Computed values

- tetragonal nickel(II) oxide (NiO) (I4/m): r2SCAN+U total magnetic moment 0.00 μB/formula unit
- EuH2 (Pnma): PBE total magnetic moment 7.00 μB/formula unit
- orthorhombic CdBeS2 (Pna21): HSE06+D3 total magnetic moment 0.00 μB/formula unit
- LiRhSe2 (Pnnm): r2SCAN+rVV10 total magnetic moment 0.00 μB/formula unit
- rhombohedral YCuSb (R3m): r2SCAN total magnetic moment 0.00 μB/formula unit
- hexagonal TmAgSi (P-62m): r2SCAN (remark: 4f moments left out) total magnetic moment 0.00 μB/formula unit
- orthorhombic Sr2Ni3O5 (Cmmm): PBEsol (remark: another spin order may be lower) total magnetic moment 1.00 μB/formula unit
- triclinic Cu8Sn3AsS12 (P1): B3LYP total magnetic moment 0.00 μB/formula unit
- tetragonal Zr3O4S2 (I4/mmm): r2SCAN total magnetic moment 0.00 μB/formula unit
- monoclinic NiC2N2SeS (Cm): TASK (remark: another spin order may be lower) total magnetic moment 2.00 μB/formula unit
- MgMoN2 (P63/mmc): r2SCAN total magnetic moment 0.00 μB/formula unit
- MnScO3 (R-3): r2SCAN+U (remark: the magnetic order is undecided) total magnetic moment 4.0 μB/formula unit
- Heusler MnCo2Si: LDA total magnetic moment 5.0 μB/formula unit
- crednerite CuMnO2: HSEsol (remark: in its own antiferromagnetic order) total magnetic moment 0.00 μB/formula unit
- cubic VNiSi (F-43m): HSEsol (remark: another spin order may be lower) total magnetic moment 1.00 μB/formula unit
- monoclinic FeThO3F2 (C2/c): r2SCAN total magnetic moment 0.00 μB/formula unit
- monoclinic Fe2PtPdNi8 (P2/m): LDA (remark: another spin order may be lower) total magnetic moment 11.41 μB/formula unit
- MoReS2Se2 (P-6m2): PBE+D3(BJ) total magnetic moment 0.45 μB/formula unit
- tetragonal LiZr7Zn8 (P4/mmm): r2SCAN total magnetic moment 0.00 μB/formula unit
- SbSiSe3 (R-3): r2SCAN+rVV10 total magnetic moment 0.00 μB/formula unit
- monoclinic polonium dibromide (PoBr2) (P21/c): r2SCAN+rVV10 total magnetic moment 0.00 μB/formula unit
- Fe4Ga3Ge (P4/mmm): LDA (remark: another spin order may be lower) total magnetic moment 1.26 μB/formula unit
- monoclinic Tl2CuVSe4 (C2): r2SCAN+rVV10 total magnetic moment 0.00 μB/formula unit
- tetragonal dimanganese antimonide: r2SCAN+D3 (remark: D3 may have made this false) total magnetic moment 0.86 μB/formula unit